First-principles data

compound  symmetry  case  method  remark  result
Pd2GeSi  Pmma  -  r²SCAN  -  mean atomic volume 15.0 Å^3/atom
orthorhombic Ba4MgSi2N6  Fddd  Vac_Ba, Wyckoff position 16g (0.12, 0.12, 0.47), chemical potential limit giving the lowest defect formation energy  r²SCAN with HSE06 band edges  further charges may be stable  defect formation energy at mid-gap 2.42 eV
tetragonal Ag2HgI4 (silver mercury iodide)  I-42m  Zn_Hg, site fraction 1/8  SevenNet-0 (machine-learned potential)  -  ΔE_sub -0.91 eV
tetragonal SrRuO4 (strontium ruthenium oxide)  I4_1/a  j: 1.24, double counting: following, bands: r2scan, kelvin: 600  r²SCAN+DMFT at 600 K with J = 1.24 eV  -  proportion of states on the magnetic ions at the poorer edge of the DMFT band gap, defined as 0 if the gap is absent or set by a broad band 43 %
Bi4SnTe7  P-3m1  (10-11) surface  r²SCAN+rVV10  -  surface energy σ 0.48 J m-2
tetragonal Ti5Nb3 intermetallic  P4/mmm  -  PET-OMAD-S (machine-learned potential)  -  wavenumber of the lowest-lying optical phonon at the Brillouin zone centre (negative if imaginary) 43.49 1/cm
trigonal LaNiI (lanthanum nickel iodide)  P-3m1  temperature: 300  r²SCAN+rVV10  -  κL,c(300 K) from DFT (r2SCAN) + phonon BTE 0.62 W m-1 K-1
CaMg2As2  P-3m1  (10-11) surface, ending in Mg over As, from the bulk band edges  r²SCAN  -  VBM depth below vacuum 3.89 eV
Fe4Rh4Ir5  I4/m  -  r²SCAN  -  largest sphere-integrated spin magnetic moment 3.20 μB; altermagnetic stabilisation energy, min E_other − min EAM -17 meV per magnetic atom
hexagonal La2O3  P-3m1  N on O's site next to Zr on La's site  HSE06  the host may rearrange around N_O–Zr_La(+6); N_O–Zr_La(+6) may not be converged; the host may rearrange around N_O–Zr_La(+5); N_O–Zr_La(+5) may not be converged  trap level Et − Ev (5+/6+) 1.10 eV; trap depth Ec − Et (5+/6+) 4.20 eV
La2MnGaO6  P21/c  at 300 K  r²SCAN+U  -  lattice thermal conductivity κL of an individual 100 nm crystallite along the a axis 3.3 W m-1 K-1; κL along b in a single 100 nm grain 3.1 W m-1 K-1; lattice thermal conductivity along the c axis within a single 100 nm grain 2.9 W m-1 K-1
triclinic Bi4MgO8 (bismuth magnesium oxide)  P-1  valence-band holes  r²SCAN + spin-orbit coupling  The undoped crystal's own electrons and holes change the coefficient by 10 μV/K or more up to 10¹⁹ per cm³ at 900 K, and the second set's often at heavier doping and lower temperature too. Those values hang on the gap, and on giving electrons and holes the same relaxation time. r2SCAN usually makes a gap too narrow. HSE06 gives these bands a gap of 1.68 eV  thermoelectric power at 900 K and a carrier density of 1e+18 cm⁻³ 275 μV/K; thermoelectric power at 900 K and a carrier density of 1e+19 cm⁻³ 572 μV/K; thermoelectric power at 900 K and a carrier density of 1e+20 cm⁻³ 384 μV/K; thermoelectric power at 900 K and a carrier density of 1e+21 cm⁻³ 190 μV/K
CaNiIr2Al4  R-3m  -  r²SCAN  -  ρλ along the worst axis 47.2 ×10⁻¹⁶ Ω m²; transport spin polarization Pt 24 %
orthorhombic Ba2ZnZrS5 (barium zinc zirconium sulfide)  Cmc2_1  -  r²SCAN+rVV10  -  VBM-referenced center of mass of the occupied S 3p partial DOS -1.90 eV
triclinic CsRbGeOSe2  P-1  -  r²SCAN+rVV10  -  formation energy from the elements -1.39 eV per atom
orthorhombic KCuZrSe3 (potassium copper zirconium selenide)  Cmcm  Vac_K, growth conditions giving the lowest defect formation energy  r²SCAN with HSE06 band edges  -  defect formation energy at mid-gap -0.39 eV